DFT results

crystal	symmetry	theory	result
AgCd2AlSe4	I-42m	an optimally tuned hybrid (PBE-based, with a spin-orbit correction)	calculated lowest direct band gap minus fundamental band gap from the optimally tuned hybrid 0.00 eV
O'-form phosphoric anhydride	-	an optimally tuned hybrid (PBE-based)	calculated lowest direct band gap minus fundamental band gap from the optimally tuned hybrid 0.00 eV; tuned percentage of short-range HF exchange 38.3 %; ⟨r²⟩ − ⟨r⟩² of the Wannier function used for tuning 0.93 Å²